First-principles data

Crystal; Space group; Functional; Result
LaLuSe3; Pnma; PBEsol; energy of formation -1.91 eV/atom
cadmium manganese chromium sulfide (CdMnCr₄S₈); F-43m; r2SCAN; "Curie temperature 97 K; mean field temperature 205 K; Curie Weiss temperature 100 K; magnon bandwidth 57 meV; spin wave stiffness 73 meV Å²; exchange stiffness 0.77 pJ/m"